Computed values

According to DFT-HSE06, Cs2PbBi2Te5 (R3m) has a theoretical band gap of 1.23 eV.

According to DFT-r2SCAN, TiTa$_2$O$_7$ (titanium tantalum oxide) (Cm, No. 8) has a theoretical band gap of 2.87 eV.

According to DFT-HSE06, MgInBr$_3$ (magnesium indium bromide) (Pm$\bar{3}$m, No. 221) has a theoretical band gap of 3.94 eV.

At the DFT-HSE06 level, Rb$_2$RhH$_5$ (rubidium rhodium hydride) (P4/mmm, No. 123) shows a theoretical band gap of 2.14 eV.